[r²SCAN] Sc3Ni3LiZn2Al3 [#44]: unit cell volume (Z = 2) = 349.2 Å³
[r2SCAN+U] KFeAsF6 [#5]: unit cell volume (18 atoms) = 296.6 Å³